Task: estimate the LDA result for Mg$_{3}$Ga$_{2}$O$_{5}$Cl$_{2}$ (I4/mmm, #139).
Answer: unit cell volume (Z = 2) 304.4 Å³

Task: estimate the PBEsol result for alpha-quartz-type aluminum phosphate.
Answer: unit cell volume (Z = 3) 237.0 Å³

Task: estimate the r2SCAN+rVV10 result for Ag$_{2}$PbF$_{8}$ (C2/m, #12).
Answer: unit cell volume 309.8 Å³, number of formula units Z 2 and volume per atom 14.08 Å³

Task: estimate the PBEsol result for CsLiMgS$_{2}$ (C2/m, #12).
Answer: unit cell volume (20 atoms) 488.0 Å³ and volume per atom 24.40 Å³